DFT results

When Cu2InAlS4 in I-42m (at 600 K) is calculated with DFT (r2SCAN), the κL,a is 3.1 W m⁻¹ K⁻¹, the phonon thermal conductivity along b is 3.1 W m⁻¹ K⁻¹ and the phonon thermal conductivity parallel to c is 2.6 W m⁻¹ K⁻¹.
We ran r2SCAN with spin–orbit coupling on MnIrSi in No. 189 and found that its MAE per unit volume is -3.16 MJ/m³, its magnetocrystalline energy is -0.83 meV per magnetic atom and its magnetic polarization J (spin only) is 1.09 T.
We ran r2SCAN+rVV10 on YGe(001) on a PdCoO₂(0001) substrate and found that its separation work is 3.97 J/m², its d_min (film–substrate) is 2.35 angstrom and its junction contact potential is -1.25 eV.
When Fe₃Cm(BO₃)₄ in No. 155 is calculated with r2SCAN+U, the Fe 3d electron count per atom (filled states) is 5.6, the Fe 3d-band center vs. VBM (occupied states) is -5.88 eV, the number of electrons in occupied 6d states per curium atom is 1.1, the centre of the filled Cm 6d band with respect to the valence band maximum is -3.51 eV, the number of electrons in occupied 5f states per curium atom is 7.1 and the centre of the filled Cm 5f band with respect to the valence band maximum is -0.86 eV.
We ran r2SCAN+rVV10 on BaZn₂Sb₂ in No. 62 and found that its bulk elastic modulus is 48 GPa.
We ran DFT (r2SCAN) on SrMnGe in No. 129 and found that its average Bader volume of Sr is 21.3 Å^3, its average Bader volume of Mn is 15.9 Å^3 and its average Bader volume of Ge is 35.1 Å^3.
When La2Ir4InSi3 in P-4m2 is calculated with DFT (r2SCAN), the color coordinate L* is 76, the a* coordinate in CIELAB color space is -4, the b* is 4 and the C* is 6.
We ran HSE06 with spin–orbit coupling on electrons in CdC2O2N2H6I2 in P-1 and found that its maximum PF/τ at 300 K is 13 ×10¹⁰ W/(m K² s), its maximum PF/τ at 600 K is 27 ×10¹⁰ W/(m K² s) and its maximum PF/τ at 900 K is 39 ×10¹⁰ W/(m K² s).